First-principles data

DFT (r2SCAN) predicts that N-doped type-A CoSi$_{2}$/Si(111) interface (N on Si site) (1.95×10¹⁴ cm⁻²) (remark: another sort of site lies lower; an idealized interface; this method failed its lab check) has a Schottky barrier height for electrons of 0.36 eV and a Schottky barrier height for holes of 0.41 eV. DFT-PBEsol predicts that PdPt$_{3}$Hg$_{4}$ (421) [#123] has a work function φ of 4.82 eV. r2SCAN+rVV10 predicts that C$_{12}$H$_{24}$Br$_{8}$Fe$_{2}$N$_{24}$Zn [#147] has a mean atoms-in-molecules (AIM) charge on Zn of 1.35 e, a mean atoms-in-molecules (AIM) charge on Fe of 1.36 e, a mean atoms-in-molecules (AIM) charge on C of 0.71 e, a mean atoms-in-molecules (AIM) charge on N of -0.46 e, a mean atoms-in-molecules (AIM) charge on H of 0.12 e and a mean atoms-in-molecules (AIM) charge on Br of -0.54 e. r2SCAN+U gives SrZnNiF$_{6}$ (10$\bar{1}$2) [#163] (2 F termination above 2 F and ZnNi) a magnetic moment within the atomic spheres of the uppermost Ni atoms of 1.71 μ_B. DFT (r2SCAN) gives Ag$_{3}$Zn$_{7}$Ga$_{2}$ [#10] a reflectance (λ = 450 nm) of 81 %, a reflectance (λ = 550 nm) of 79 %, a reflectance (λ = 633 nm) of 80 % and a reflectance (λ = 650 nm) of 80 %. HSE06 + SOC gives holes in Ba$_{3}$ZnON$_{2}$ [#123] a maximum PF/τ at room temperature of 20 ×10¹⁰ W/(m K² s), a maximum PF/τ at 600 K of 58 ×10¹⁰ W/(m K² s) and a maximum PF/τ at 900 K of 86 ×10¹⁰ W/(m K² s). r2SCAN+U+rVV10 shifted to the HSE06 gap predicts that Cs$_{2}$MgNiCl$_{6}$ [#164] has a real part of the refractive index at 589 nm with the electric field perpendicular to c of 1.74 and a refractive index n in the crystallographic c direction at λ = 589 nm of 1.75. r2SCAN+U predicts that Mg$_{14}$NiAlO$_{16}$ [#47] has a stiffness matrix element C$_{11}$ of 318 GPa, a stiffness matrix element C$_{12}$ of 104 GPa, a stiffness matrix element C$_{13}$ of 97.2 GPa, a stiffness matrix element C$_{22}$ of 315 GPa, a stiffness matrix element C$_{23}$ of 100 GPa and a stiffness matrix element C$_{33}$ of 281 GPa. DFT (r2SCAN) gives CaAgSn [#187] a T$_{vis}$ of a 10 nm film of 18 %, a width of the energy range where the principal components of Re ε differ in sign of 0.93 eV and an avg. Im ε$_{inter}$ for λ from 800 to 2500 nm of 4.8. DFT (r2SCAN) gives delta′-Ti2N [I41/amd] a resistivity ρ$_{a}$ at room temperature of 35 μΩ-cm and a resistivity parallel to c at room temperature of 46 μΩ-cm. r2SCAN+rVV10 predicts that La$_{9}$Sb$_{5}$O$_{5}$ [#85] has a real relative permittivity (n² − k²) at 633 nm of 11 and an imaginary relative permittivity (2nk) at 633 nm of 5.0. DFT (r2SCAN) gives largely disordered Zr3Ir on amorphous Al2O3 with 7 O/nm² between them (remark: a learned potential made the glass) a vacuum work function of the electrode cleaved from the insulator of 3.888 eV. r2SCAN+U gives LaTi$_{3}$O$_{7}$ [#11] a bulk modulus B of 151 GPa. DFT-PBEsol predicts that In$_{7}$Sn$_{3}$ [#12] has a wavenumber of the lowest-lying optical phonon at the Brillouin zone centre (negative if imaginary) of 24.09 cm⁻¹. r2SCAN with HSE06 band edges predicts that the Si$_\text{Ti}$ defect in TiSiO$_{4}$ (titanium orthosilicate) [#216] (at the defect's most favorable μ limit) has an E$_{form}$ at the VBM (q = 0) of -0.01 eV. DFT (r2SCAN) predicts that ordered NiTe$_{0.5}$Se$_{0.5}$ [#8] has a reflectance (λ = 450 nm) of 51 %, a reflectance (λ = 550 nm) of 59 %, a reflectance (λ = 633 nm) of 65 % and a reflectance (λ = 650 nm) of 65 %. r2SCAN+rVV10 predicts that C$_{13}$H$_{15}$NO$_{5}$ [#2] has a valence-band separation E$_{v1}$ − E$_{v2}$ of 0.09 eV. hybrid DFT (HSE06) gives holes trapped by the film itself in ZrO$_{2}$ glass (remark: this method missed its lab check; a learned potential made the glass) a std. dev. over sites, vertical level vs. VBM, +1 → 0 of 0.18 eV. DFT (r2SCAN) gives CoOs$_{3}$Si$_{4}$ (3$\bar{1}$$\bar{2}$1) [#146] a surface energy per unit area of 2.20 J/m². SCAN gives NiPtZn$_{6}$ [#123] ((1,1) superlattice) a 589 nm reflectivity of 59.22 %, a real part of the complex refractive index at 589 nm of 3.229, an absorption index k at 589 nm of 3.713, a real part of the complex refractive index at 193 nm of 0.996 and an absorption index k at 193 nm of 2.074. DFT (r2SCAN) gives Ca$_{2}$ZrRh$_{3}$ [#65] a CIELAB lightness of 75, an a* of 0.00, a b* coordinate in CIELAB colour space of 12 and a C* of 12. DFT (r2SCAN) gives zinc-blende beryllium polonide a modulus of rigidity (G) of 34.6 GPa, an elastic modulus (E) of 84.6 GPa, a Poisson coefficient of 0.22, a ρ of 7.16 g/cm3, a K of 50.7 GPa and a Ranganathan–Ostoja-Starzewski anisotropy index of 0.34. Experiment gives BePo (F-43m) a density of 7.3 g/cm³ (sphalerite). DFT (r2SCAN) predicts that Rb2Ga2Sb2O7 [P-3m1] has a Ga–O nearest-neighbor distance of 1.78 angstrom, a Sb–O nearest-neighbor distance of 1.95 angstrom and a Rb–O nearest-neighbor distance of 3.06 angstrom. DFT (LDA) gives IrRh7 [Fm-3m] a formation energy from the elements of -0.01 eV atom⁻¹. r2SCAN+U gives Co$_{3}$Sb$_{4}$O$_{6}$F$_{6}$ [#146] (absolute temperature 300 K) a median mean free path of heat-carrying phonons of 6.3 nm, a median group speed of heat-conducting phonon modes of 1.9 km/s and a τ$_{median}$ of heat-conducting phonons of 3.7 ps. DFT (r2SCAN) gives Na5Nd4Ge4O16F [I-4] an electron Fröhlich coupling constant of 2.79, a binding energy of the electron polaron of 144 meV, an electron polaron effective mass of 0.82 mₑ, a hole Fröhlich coupling constant of 13.7 and an averaged LO-phonon energy E$_{LO}$ of 50 meV. r2SCAN with the gap of HSE06, with independent particles predicts that ScInTe$_{3}$ [#36] has a largest principal value of the long-wavelength refractive index n$_{∞}$ of 3.12 and a single-oscillator energy E$_{0}$ of 3.4 eV. DFT (r2SCAN) gives Al2SnO5 [Cmcm] a B/G of 2.17, a longitudinal wave velocity of 7.93 km/s, a transverse wave speed c$_{T}$ of 4.23 km/s, an average sound velocity of 4.73 km/s, a Debye temperature (Θ$_{D}$) of 634 K and a minimum lattice thermal conductivity of 1.9 W/m·K. HSE06 + SOC gives n-type carriers in TeO$_{3}$ (tellurium trioxide) [#167] a thermoelectric power (TEP) at 600 K with doping of 1e+18 per cubic centimetre of -502 μV K⁻¹, a thermoelectric power (TEP) at 600 K with doping of 1e+19 per cubic centimetre of -307 μV K⁻¹ and a thermoelectric power (TEP) at 600 K with doping of 1e+20 per cubic centimetre of -132 μV K⁻¹. r2SCAN + SOC gives holes in Pt$_{3}$In$_{2}$ [#194] (remark: The undoped crystal's own electrons and holes change the coefficient by 10 μV/K or more up to 10²¹ per cm³ at 300 K, up to 10²¹ at 600 K and up to 10²¹ at 900 K, and the second set's often at heavier doping and lower temperature too. Those values, of which some even have their sign reversed, hang on the overlap, and on giving electrons and holes the same relaxation time) a thermoelectric power (TEP) at room temperature with doping of 1e+18 per cubic centimetre of 3 μV K⁻¹, a thermoelectric power (TEP) at room temperature with doping of 1e+19 per cubic centimetre of 3 μV K⁻¹, a thermoelectric power (TEP) at room temperature with doping of 1e+20 per cubic centimetre of 6 μV K⁻¹ and a thermoelectric power (TEP) at room temperature with doping of 1e+21 per cubic centimetre of 16 μV K⁻¹. DD-r2SCANH gives CaHOF [#160] (biaxially strained by +1.6% in the (0001) plane) a calculated energy band gap of 9.48 eV. PBEsol+DMFT predicts that D019 Fe$_{3}$Ga [#194] has a highest long-lived on-site d-electron moment in the paramagnetic (PM) phase of 1.461 μ_B and a largest instantaneous d-shell magnetic moment of 2.183 μ_B.